First-principles data

Cr3SbSe6 (R-3)
functional: r²SCAN+rVV10
remark: the magnetic order is undecided
net moment per formula unit: 0.00 μB

CsTi2Te3 (Cmcm)
functional: r2SCAN
M_tot per f.u.: 1.00 μ_B